Simulation summary

compound	space group	system	method	RPBE E_ads(N₂, molecular) [eV]
ScCoGa	Pnma	(101) surface	RPBE	-0.98